DFT results

crystal; symmetry; case; theory; remark; result
HgBeSe2; Pna21; Se self-interstitial, Δμ at the growth limit of lowest defect ΔHf; r²SCAN with HSE06 band edges; -; "formation energy with Fermi level at valence band top (charge +2) 1.06 eV; formation energy with Fermi level at valence band top (charge +1) 1.44 eV; formation energy with Fermi level at valence band top (charge 0) 1.99 eV; formation energy with Fermi level at valence band top (charge -1) 4.70 eV; formation energy with Fermi level at valence band top (charge -2) 6.38 eV"
Al4GeO8; C2/m; Al self-interstitial, Δμ at the growth limit of lowest defect ΔHf; r²SCAN with HSE06 band edges; -; formation energy with Fermi level at valence band top (charge +3) -4.82 eV
Cu2HfTe2S; C2/m; Co on Hf's site, in the growth that favours it most; r²SCAN with HSE06 band edges; further charges may be stable; "formation energy with Fermi level at valence band top (charge -1) 1.43 eV; formation energy with Fermi level at valence band top (charge -2) 1.88 eV; formation energy with Fermi level at valence band top (charge -3) 3.05 eV"
TiGe2O6; C2/c; Ti self-interstitial, Δμ at the growth limit of lowest defect ΔHf; r²SCAN with HSE06 band edges; further charges may be stable; "formation energy with Fermi level at valence band top (charge +4) -10.08 eV; formation energy with Fermi level at valence band top (charge +3) -7.98 eV; formation energy with Fermi level at valence band top (charge +2) -4.25 eV"